Calculated properties

The (110) facet of LaN2OTa (space group Pmc2_1) (9.9 Å thick film) was studied in DFT (r2SCAN), where its surface EA equals 3.50 eV. A sheet of Sn2S3Te (space group C2/m) (1 layer) was studied in rev-vdW-DF2, where its surface EA equals 5.56 eV. Within MVS, the (0001) facet of BMg3N3 (space group P6_3/m) (8.9 Å thick film) is found to have a surface EA of 2.41 eV. Within hybrid DFT (HSE06), the (11-20) surface of CuGaTe2 (space group P3m1) (8.5 Å film) (remark: doubtful: this k-mesh is coarse for a metal) is found to have a surface EA of 3.92 eV. Within hybrid DFT (HSE06), the (011) facet of Ag2F7GaNi (space group Imma) (outermost layer F (out of 3 F), subsurface F, 2 F, AgNi2Ga, 2 F, F, 3 F and F, from the bulk band edges) is found to have a surface EA of 5.02 eV. The (100) surface of CdHg4Se2Te3 (space group I-4m2) (9.0 Å film) was studied in HSEsol, where its surface EA equals 4.40 eV. The (110) facet of rock salt AgBr (14.0 Å thick film) was studied in DFT (r2SCAN), where its surface EA equals 4.43 eV. Experiment gives AgBr (Fm-3m) a surface electron affinity of 3.5 eV (approximate value). The (010) facet of AsGa2In2N3 (space group Cm) (3.4 Å thick film) was studied in hybrid DFT (HSE06), where its surface EA equals 3.27 eV. Within hybrid DFT (HSE06), the (110) facet of As2S2Se (space group P2_1/c) (outermost layer a half layer of S, subsurface As, a half layer of S, As, S, As, a half layer of S and Se, from the bulk band edges) is found to have a surface EA of 4.24 eV. The (101) facet of chalcopyrite In0.5Ga0.5Sb (outermost layer a half layer of Sb, subsurface Ga, from the bulk band edges) was studied in hybrid DFT (HSE06), where its surface EA equals 4.14 eV. The (10-1) facet of monoclinic AgCNS (outermost layer S, subsurface C, from the bulk band edges) was studied in hybrid DFT (HSE06), where its surface EA equals 2.95 eV. The (10-11) facet of ordered Ba0.5Sr0.5Te0.5Se0.5 (space group R3m) (outermost layer a half layer of Ba, subsurface Se, from the bulk band edges) was studied in hybrid DFT (HSE06), where its surface EA equals 1.34 eV. The (110) facet of M-NbNdO4 (outermost layer NdO, subsurface O, from the bulk band edges) was studied in hybrid DFT (HSE06) (remark: 4f levels left out), where its surface EA equals 0.73 eV. The (11-20) facet of CsS2Sc (space group R3m) (9.6 Å thick film) was studied in HISS, where its surface EA equals 1.29 eV. Within DFT (LDA), a (110) film of Cs2LiFeCl6 (about 14 Å thick) (remark: not the ground state) is found to have an EA of 5.89 eV. Within r²SCAN+D3(BJ), an ultrathin sheet of ordered TaWS3.5Se0.5 (space group Cm) (number of layers: 1) (remark: doubtful) is found to have a surface EA of 5.71 eV. The (010) facet of C30H28CuN8O6S2 (space group P-1) (outermost layer 2 H, subsurface 2 C, from the bulk band edges) was studied in hybrid DFT (HSE06), where its surface EA equals 3.80 eV. Within hybrid DFT (HSE06), the (001) facet of C9H11Cu2N15 (space group P-1) (outermost layer HN, subsurface N, from the bulk band edges) is found to have a surface EA of 3.80 eV. Within hybrid DFT (HSE06), the (100) facet of CaNSbSr2 (space group P4/mmm) (outermost layer a half layer of SrCaN, subsurface SrSb, from the bulk band edges) is found to have a surface EA of 1.45 eV. Within DFT (r2SCAN), the (11-22) surface of HoHSe (space group P-6m2) (ending in half a plane of HoHSe over HoHSe, from the bulk band edges) (remark: 4f levels left out) is found to have a surface EA of 2.55 eV. Within r²SCAN+rVV10, the (100) facet of LiSbSr (space group Pnma) (outermost layer a half layer of Sr, subsurface Li, Sb, Sb, Li, 2 Sr and Li, from the bulk band edges) (remark: The ionisation energy lies outside the usual range, so it may be wrong) is found to have a surface EA of 0.76 eV. Within hybrid DFT (HSE06), the (010) surface of Sr3CuIrO6 (space group C2/c) (ending in Sr2O2 over Sr, from the bulk band edges) is found to have a surface EA of 1.60 eV. Within DFT-PBEsol, an ultrathin sheet of MoS10Ta2W2 is found to have an EA of 5.68 eV. Within DFT (r2SCAN), the (100) surface of BaSrAg2Se2F2 (space group P4mm) (ending in BaAgSeF over SrAgSeF, from the bulk band edges) is found to have a surface EA of 2.29 eV. Within r²SCAN+rVV10, the (01-120) facet of CdGa4SSb4 (space group R3m) (outermost layer a half layer of CdS, subsurface Ga4Sb4, from the bulk band edges) is found to have a surface EA of 4.28 eV. The (11-20) facet of CsF6LiTi (space group P312) (10.6 Å thick film) was studied in DFT (r2SCAN), where its surface EA equals 4.29 eV. Within WC, the (110) facet of ORbTl (space group C2/m) (10.6 Å thick film) is found to have a surface EA of 1.17 eV. The (010) surface of CuAuF5 (space group P-1) (ending in half a plane of Au over F, from the bulk band edges) was studied in DFT (r2SCAN), where its surface EA equals 6.82 eV. Within r²SCAN+rVV10, the (512) surface of Ba6Te2Se3S (space group C2/m) (ending in Ba2TeSe (out of Ba6Te2Se3S) over Ba4TeSe2S (out of Ba6Te2Se3S) and Ba6Te2Se3S, from the bulk band edges) is found to have a surface EA of 2.62 eV. Within hybrid DFT (HSE06), the (001) surface of Tl2RuCl2Br4 (space group C2/m) (5.8 Å film) (remark: doubtful: this k-mesh is coarse for a metal) is found to have a surface EA of 5.52 eV. Within r²SCAN+rVV10, the (110) facet of C20H12Cd3N14S6 (space group P-1) (outermost layer S (out of CS), subsurface C (out of CS) and CdCN, from the bulk band edges) is found to have a surface EA of 4.10 eV. Within HISS, the (100) facet of GeHfO4 (space group P-42_1m) (6.9 Å thick film) is found to have a surface EA of 3.51 eV.